RbCd4As3 (space group P4/mmm); r2SCAN+rVV10; unit cell volume 211.6 Å³; number of atoms in the cell 8